Calculated properties

AlGaIn2As4 on AlGa3As2Sb2 at +0% strain, cation first / DFT (PBEsol) / magnitude of the lattice strain in the barrier layer 0.279 %
Ga4As3Sb/Ge with a cation-terminated interface at +1% strain / DFT (PBEsol) / magnitude of the lattice strain in the barrier layer 0.715 %
SiGe/Si with Al–P pairs at +1.5% strain / DFT (PBEsol) / magnitude of the lattice strain in the barrier layer 0.702 %
AlGaAs2 on +0%-strained Ga4As3Sb (cation first) / DFT (PBEsol) / magnitude of the lattice strain in the barrier layer 1.86 %